First-principles data

Crystal; Space group; Theory; Remark; Total magnetic moment [μB per formula unit]
TiVSe4 (titanium vanadium selenide); P2/m; r²SCAN+rVV10; -; 1.20
intermetallic TmTi3Bi4; Fmmm; PBEsol; 4f moments left out; 0.00
FeTe2 (iron telluride); C2/m; r2SCAN; -; 0.00
Ba7SrTi8O24; R3m; r²SCAN+rVV10; -; 0.00